Computed values

compound, space group, method, result
AgAlTe₂, I4̄2d, PBEsol, unit cell volume 480.1 Å³; number of atoms in the cell 16
Ag₇AuCa₂P₄, Pm, r2SCAN, unit cell volume (Z = 1) 261.6 Å³; volume per atom 18.69 Å³
BiCd₂O₆Sb, R3̄, r2SCAN, unit cell volume (hexagonal axes) 428.9 Å³; number of formula units Z 3
ScTe₃, Cmcm, r²SCAN+rVV10, unit cell volume 448.0 Å³; number of formula units Z 4
BaPbTi2O6, Amm2, PBEsol, unit cell volume 250.1 Å³; number of formula units Z 2
AgCuF₃, I4/mcm, r2SCAN, unit cell volume (20 atoms) 250.0 Å³
InGaAs2, Aem2, r2SCAN, unit cell volume 815.1 Å³; number of formula units Z 8; volume per atom 25.47 Å³
spinel Fe₂GeO₄, -, rev-vdW-DF2, unit cell volume (Z = 8) 592.5 Å³
FeHSe₂, Pnnm, LDA, unit cell volume (8 atoms) 106.3 Å³; volume per atom 13.29 Å³
Mg₂Pb₄S₅Se, P3m1, PBE, unit cell volume 381.1 Å³; number of formula units Z 1; volume per atom 31.76 Å³
delta-HfN, -, PBEsol, unit cell volume 91.22 Å³; number of formula units Z 4; volume per atom 11.40 Å³
Ba₂Ge₃Zn₆, P6̄2m, r2SCAN, unit cell volume (11 atoms) 236.1 Å³; volume per atom 21.46 Å³
SSeSn, P2/m, LDA, unit cell volume 139.3 Å³; number of atoms in the cell 6; volume per atom 23.22 Å³
CrCu₃O₆, R3, r²SCAN+U, "unit cell volume (hexagonal axes, 60 atoms) 584.4 Å³"
Ti₂V₃W, R3̄m, PET-OMAD-S (machine-learned potential), "unit cell volume (hexagonal axes, 18 atoms) 268.7 Å³"
AlAs₅B₂Ga₂, Cm, r2SCAN, unit cell volume (20 atoms) 376.9 Å³